Computed values

formula	space group	theory	remark	net moment [μB per formula unit]
Ni$_{5}$CoFe$_{4}$	P4/mmm	AM05	another spin order may be lower	14.75
V$_{2}$ZrTe$_{6}$	C2/m	r²SCAN+rVV10	-	3.09
Mn$_{2}$Ni$_{2}$BaO$_{8}$	R$\bar{3}$	PBE+U	-	0.00
Tl4MnInF9	Pmc21	PBE+U	another spin order may be lower	5.00
ZrFe$_{2}$Ge$_{2}$	I4/mmm	LDA	other calculations of this phase find no net moment	2.22
Al$_{4}$GaFe$_{5}$	P4/mmm	LDA	other calculations of this phase find no net moment	3.24
La2SiO4Se	P2/c	PBE	-	0.00
Fe$_{2}$CuInS$_{4}$	I$\bar{4}$2m	r2SCAN	-	0.00
VNiCs$_{2}$F$_{6}$	Fm$\bar{3}$m	r²SCAN+U	-	5.0
MnFeTiP$_{3}$O$_{12}$	R3c	r²SCAN+U	-	0.00
BeLiAs	P4/nmm	r2SCAN	-	0.00
LaBi(BO3)2	P21/m	PBE	-	0.00
aragonite-type lanthanum borate	-	PBEsol	-	0.00
Zn2ScGaS5	R3m	optB86b-vdW	-	0.00
Am$_{3}$Cr$_{4}$LaO$_{12}$	Pm	r²SCAN+U	-	18.0
Zn$_{2}$Pr$_{2}$I	P6$_{3}$/mmc	r²SCAN+rVV10	4f moments left out	0.00